| compound | symmetry | system | method | remark | photon energy at which absorption reaches 1 per μm [eV] |
|---|---|---|---|---|---|
| NaNbTe2 | R3m | gap: G0W0, wavelength: 1064, thickness: 500 | r²SCAN with independent particles and G0W0's gap, where absorption reaches 1 per μm | by direct transitions alone, 0.35 eV above the indirect gap | 1.12 |